First-principles data

## orthorhombic In₃GaAs₃Sb (No. 25)
MACE-MPA-0 (machine-learned potential) results
unit cell volume: 237.8 Å³
number of formula units Z: 1